Q: What does DFT-r2SCAN give for Na4Bi3 [I4/mmm]?
A: The absolute reflectance anisotropy between polarizations at 633 nm is 57 points.

Q: What does DFT-HSE06 give for TiCsGeI₆ [C2]?
A: The calculated energy band gap is 1.9 eV.

Task: estimate the DFT-r2SCAN result for Zn₃Cu₁₁GeS₁₅ [Cm].
Answer: spectral width of the transparent region above the lowest plasmon frequency 0.25 eV, photon-energy span of the hyperbolic band 0.00 eV, C* 45, lightness index L* 39, a* (+ red, − green) 45 and CIE b* -4

Task: estimate the DFT (LDA) result for Pd₅CuTi₂ [I4/mmm] (-2.4% equibiaxial strain in (001)).
Answer: magnetization M 0.1 μB/atom